## ZnSn2F6 (space group Immm)
rev-vdW-DF2 results
unit cell volume: 270.3 Å³
number of atoms in the cell: 18

## Ru2Nb5Ta (space group I4/mmm)
LDA results
unit cell volume (16 atoms): 258.8 Å³